Calculated properties

When TbCoSi3 (I4mm) is calculated with DFT (r2SCAN), the unit cell volume (10 atoms) is 154.9 Å³.
We ran PBE+U on F13Mn4Na (I-4) and found that its cell volume V is 430.6 Å³ and its number of atoms in the cell is 36.
When CaInNi4 (F-43m) is calculated with DFT (r2SCAN), the volume of the conventional unit cell (24 atoms) is 339.8 Å³.
We ran MACE-MPA-0 (machine-learned potential) on AgO8S2Y (Amm2) and found that its cell volume (Z = 2) is 317.7 Å³.